{"formula": "ordered W0.5Mo1.5Nb", "sg": "P4/mmm, no. 123", "xc": "DFT (PBEsol)", "density of states within about 0.2 eV of the Fermi level [states/eV per atom]": 0.530, "shear modulus (Hill average) [GPa]": 105.2, "Young's modulus (Hill average) [GPa]": 277.1, "elastic constant C11 [GPa]": 443.9, "elastic constant C12 [GPa]": 160.6, "elastic constant C13 [GPa]": 158.1}
{"formula": "Ca3PtGa3Si2", "sg": "P-62m, no. 189", "xc": "DFT (r2SCAN)", "remark": "metallic, and in good metals electrons carry most of the heat", "bulk over shear modulus": 1.45, "longitudinal sound speed [km/s]": 5.16, "transverse sound speed [km/s]": 3.09, "mean sound speed [km/s]": 3.42, "Debye temperature [K]": 377, "minimum lattice thermal conductivity [W/(m K)]": 0.86}
{"formula": "Zr2Ti3Al", "sg": "P-62c, no. 190", "xc": "DFT (r2SCAN)", "quadrupole coupling size (Ti) [MHz]": 24.6, "highest NQR line (Ti) [MHz]": 5.27, "field gradient Vzz (Al) [×10²¹ V/m²]": -0.80, "field gradient's asymmetry (Al)": 0.00, "quadrupole coupling size (Al) [MHz]": 2.82, "highest NQR line (Al) [MHz]": 0.847}
{"formula": "Y2CuN", "sg": "Cmcm, no. 63", "xc": "DFT (r2SCAN)", "quadrupole coupling size (N) [MHz]": 0.521, "highest NQR line (N) [MHz]": 0.418}
{"formula": "BaMg2Bi2", "sg": "P-3m1", "case": "Te on Bi's site", "xc": "r²SCAN+rVV10 with HSE06 band edges", "transition level above valence band (+1/0) [eV]": 1.12, "transition level below conduction band (+1/0) [eV]": 0.00}
{"formula": "Ta5Nb2V", "sg": "Pbam, no. 55", "xc": "DFT (r2SCAN)", "volume [Å³ per atom]": 17.6}
{"formula": "orthopyroxene-type cobalt(II) metasilicate", "xc": "r²SCAN+U", "remark": "without LO-TO splitting", "highest zone-center phonon frequency [cm⁻¹]": 1110}
{"formula": "Ag6Zn2Al", "sg": "C2/c", "xc": "DFT (r2SCAN)", "volume [Å³ per atom]": 16.4}
{"formula": "vanadium(IV) selenide", "sg": "R3m, no. 160", "xc": "r²SCAN+rVV10", "density [g/cm³]": 5.63, "energy above competing phases [meV/atom]": 5, "cohesive energy [eV/atom]": 4.30}
{"formula": "NbMo2", "sg": "Cmcm", "case": "at 2 GPa", "xc": "SevenNet-l3i5 (machine-learned potential)", "volume [Å³ per atom]": 16.5}
{"formula": "film of RhTe on SiGe(001)", "xc": "DFT (r2SCAN)", "interface energy [J/m²]": 0.20}
{"formula": "Li3Ta12O31", "sg": "Pm", "case": "(001) surface, ending in O over O and Ta2O2", "xc": "DFT (r2SCAN)", "work function [eV]": 5.70}
{"formula": "Mg7In2Ga2", "sg": "C2/m, no. 12", "xc": "DFT (r2SCAN)", "width of hyperbolic range [eV]": 0.00, "mean interband ε2 from 800 to 2500 nm": 88}
{"formula": "Sr3Lu4O9", "sg": "R32, no. 155", "xc": "DFT (r2SCAN)", "energy above hull [meV/atom]": 68, "cohesive energy [eV/atom]": 6.50, "density [g/cm³]": 7.50}
{"formula": "K2CdHfSe4", "sg": "P2/m, no. 10", "xc": "r²SCAN+rVV10", "volume [Å³ per atom]": 26.5}
{"formula": "MgMnNi4Au2N2", "sg": "I4/mmm, no. 139", "xc": "PET-OMat-S (machine-learned potential)", "remark": "not the ground state", "volume [Å³ per atom]": 12.0}